Within rev-vdW-DF2, In3GaSe4 [P3m1] is found to have a volume of the unit cell of 228.8 Å³ and a number of formula units Z of 1.

Within r²SCAN, La4Pt4BiSb3 [P-43m] is found to have a unit cell volume (Z = 1) of 323.3 Å³ and a volume per atom of 26.94 Å³.

Within r²SCAN, SbPO4 (antimony orthophosphate) [P21/m] is found to have a volume of the conventional unit cell of 167.6 Å³ and a number of formula units Z of 2.

Within HSE06+D3, wurtzite cadmium monosulfide [P63mc] is found to have a volume of the unit cell of 98.08 Å³ and a number of atoms in the cell of 4.

Sr5PbSe6 [P-31m] was studied in r²SCAN, where its cell volume equals 373.1 Å³ and its number of atoms in the cell equals 12.

PbHfS3 [Pnma] was studied in PET-OMat-S (machine-learned potential), where its volume of the conventional unit cell equals 496.3 Å³ and its number of atoms in the cell equals 20.

SnSi2Ge3 [Imm2] was studied in PET-MAD-S 1.6 (machine-learned potential), where its volume of the conventional unit cell equals 282.8 Å³ and its number of formula units Z equals 2.

Within PET-OMat-S (machine-learned potential), Ta2W4Nb [R-3m] is found to have a cell volume V (hexagonal axes, 21 atoms) of 355.7 Å³ and a volume per atom of 16.94 Å³.

Within PBEsol, Hf4CO [Pmm2] is found to have a unit cell volume (Z = 4) of 371.2 Å³.

CsKAg2ZrS4 [P2] was studied in r²SCAN, where its cell volume equals 255.4 Å³ and its number of atoms in the cell equals 9.

Within r²SCAN, ScF3 (scandium(III) fluoride) [P6/mmm] is found to have a cell volume (12 atoms) of 214.2 Å³ and a volume per atom of 17.85 Å³.

TiNbAl2 [P4/mmm] was studied in PBEsol, where its unit-cell volume equals 63.97 Å³ and its number of formula units Z equals 1.

Within r²SCAN, In [Im-3m] is found to have a unit cell volume of 53.28 Å³ and a number of atoms in the cell of 2.

AgCu3Co2Sn2 [R3m] was studied in PBEsol, where its cell volume V (hexagonal axes, 24 atoms) equals 336.6 Å³ and its volume per atom equals 14.02 Å³.

Within r²SCAN, PbCdSn2Se4 [Pmmm] is found to have a cell volume V of 213.6 Å³, a number of formula units Z of 1 and a volume per atom of 26.69 Å³.

K2OsF6 [P-3m1] was studied in r²SCAN, where its unit-cell volume equals 132.6 Å³ and its number of atoms in the cell equals 9.

Within PET-OMat-S (machine-learned potential), YRhH6 [R-3m] is found to have a conventional cell volume (hexagonal axes) of 198.5 Å³, a number of atoms in the cell of 24 and a volume per atom of 8.269 Å³.

Within Tersoff (force field), GeSi4 [R-3m] is found to have a volume of the conventional unit cell (hexagonal axes, 30 atoms) of 615.6 Å³ and a volume per atom of 20.52 Å³.

A15 V3Pt was studied in r²SCAN, where its unit cell volume (8 atoms) equals 109.4 Å³.

La2CoNbS6 [P4/mmm] was studied in PBEsol, where its cell volume V (10 atoms) equals 193.8 Å³ and its volume per atom equals 19.38 Å³.

Within r²SCAN, ordered Bi2Te2.5S0.5 [R-3m] is found to have a unit cell volume (hexagonal axes) of 1045 Å³ and a number of atoms in the cell of 30.

Within PET-OMat-S (machine-learned potential), NaAu2Ni2P4 [P-3m1] is found to have a volume of the unit cell of 166.8 Å³ and a number of atoms in the cell of 9.

Within PET-OMat-S (machine-learned potential), Pd3Al [Fm-3m] is found to have a cell volume V (16 atoms) of 239.5 Å³.

Within r²SCAN, Y5CN4 [R-3m] is found to have a volume of the unit cell (hexagonal axes, Z = 3) of 450.9 Å³.

Within PET-OMat-S (machine-learned potential), WCu2Al [P4/mmm] is found to have a unit-cell volume (4 atoms) of 53.52 Å³.

Within PBEsol, Zr2GaSe4 [P2/m] is found to have a volume of the unit cell of 176.7 Å³ and a number of atoms in the cell of 7.

Rb2ReBr6 [Fm-3m] was studied in r²SCAN (remark: not the ground state), where its cell volume V equals 1185 Å³ and its number of formula units Z equals 4.

Ir4Rh3 [I4/mmm] was studied in MACE-MPA-0 (machine-learned potential), where its conventional cell volume (Z = 2) equals 199.8 Å³.

Within MACE-MPA-0 (machine-learned potential), In2GaAlO6 [Cm] is found to have a cell volume of 245.8 Å³ and a number of atoms in the cell of 20.

FePtSi2 [Pmc21] was studied in r²SCAN, where its unit cell volume (8 atoms) equals 106.6 Å³ and its volume per atom equals 13.32 Å³.

Within r²SCAN, ordered HgS0.6Te0.4 [I-4m2] is found to have a cell volume V (20 atoms) of 591.5 Å³ and a volume per atom of 29.57 Å³.

Ca5Al5Sn [P-6m2] was studied in r²SCAN, where its unit cell volume equals 277.9 Å³ and its number of atoms in the cell equals 11.